Within DFT (r2SCAN), TiTa₂Tl (space group P4/nmm) is found to have a unit cell volume of 158.2 Å³ and a number of formula units Z of 2.
Within hybrid DFT (HSE06), FeNi₄ (space group I4/m) (remark: doubtful) is found to have a unit cell volume (10 atoms) of 113.4 Å³ and a volume per atom of 11.34 Å³.